Computed values

KGdAuSe3 [Cmcm]
functional: r²SCAN+rVV10
states at Fermi level with spin-orbit coupling: 0.61 per eV per atom

intermetallic NbWRh₆ [P6̄m2]
functional: r²SCAN
states at Fermi level with spin-orbit coupling: 0.61 per eV per atom
cohesive energy with spin-orbit coupling: 6.11 eV/atom

Ca2MgAu2In3 [Cm]
functional: r²SCAN
states at Fermi level with spin-orbit coupling: 0.35 per eV per atom

PdPt9Zn2 [P4/mmm]
functional: r²SCAN
states at Fermi level with spin-orbit coupling: 0.84 per eV per atom

intermetallic Ca₂Pt₂Al [Immm]
functional: r²SCAN
states at Fermi level with spin-orbit coupling: 0.36 per eV per atom
cohesive energy with spin-orbit coupling: 4.65 eV/atom

intermetallic Fe₅Pt₆Al [Cmmm]
functional: r²SCAN
states at Fermi level with spin-orbit coupling: 0.54 per eV per atom
cohesive energy with spin-orbit coupling: 5.24 eV/atom

intermetallic Ni₂Cu₈Au [C2/m]
functional: r²SCAN
states at Fermi level with spin-orbit coupling: 0.43 per eV per atom

intermetallic Y₂ScAu₃ [P4/mmm]
functional: r²SCAN
states at Fermi level with spin-orbit coupling: 0.56 per eV per atom

YIr2CuB [P4/mmm]
functional: r²SCAN
states at Fermi level with spin-orbit coupling: 0.15 per eV per atom
cohesive energy with spin-orbit coupling: 5.94 eV/atom

intermetallic PtAg₆Au₈ [R3̄]
functional: r²SCAN
states at Fermi level with spin-orbit coupling: 0.29 per eV per atom

Hf2VNi [P4/mmm]
functional: r²SCAN
states at Fermi level with spin-orbit coupling: 0.93 per eV per atom
cohesive energy with spin-orbit coupling: 5.53 eV/atom

SrCaAu10 [Pmmm]
functional: r²SCAN
states at Fermi level with spin-orbit coupling: 0.32 per eV per atom